DFT results

We ran r2SCAN meta-GGA on monoclinic HgO₅PTl [C2/c, no. 15] and found that its E_above_hull is 7 meV atom⁻¹, its energy of cohesion is 3.94 eV/atom, its crystal density is 7.73 g cm⁻³ and its formation energy per atom including spin-orbit coupling is -1.410 eV/atom.

When rhombohedral AgCl₈In₂Tl [R3̄, no. 148] is calculated with r²SCAN+rVV10, the E_above_hull is 64 meV atom⁻¹, the energy of cohesion is 3.01 eV/atom, the crystal density is 4.19 g cm⁻³ and the formation energy per atom including spin-orbit coupling is -1.220 eV/atom.

We ran r2SCAN meta-GGA on BaMnGe2S6 [C2/c] and found that its E_above_hull is 48 meV atom⁻¹, its energy of cohesion is 4.05 eV/atom and its crystal density is 3.72 g cm⁻³.

We ran r²SCAN+U on RaCo2(PO4)2·H2O [C2] and found that its E_above_hull is 9 meV atom⁻¹, its crystal density is 4.73 g cm⁻³ and its formation energy per atom including spin-orbit coupling is -2.186 eV/atom.

We ran r²SCAN+U on monoclinic Ca₃CoMnO₆ [C2/c, no. 15] and found that its E_above_hull is 0.0 meV atom⁻¹ and its crystal density is 4.32 g cm⁻³.

We ran r²SCAN+U on orthorhombic copper selenite (CuSeO₃) [Pbca, no. 61] and found that its E_above_hull is 0.0 meV atom⁻¹ and its crystal density is 4.91 g cm⁻³.

We ran r²SCAN+U on monoclinic cobalt pyrophosphate (Co₂P₂O₇) [P2₁/c, no. 14] and found that its E_above_hull is 0.0 meV atom⁻¹ and its crystal density is 4.09 g cm⁻³.

We ran r²SCAN+rVV10 on C10H13AgO2S2 [P-1] and found that its E_above_hull is 154 meV atom⁻¹, its energy of cohesion is 4.56 eV/atom and its crystal density is 1.91 g cm⁻³.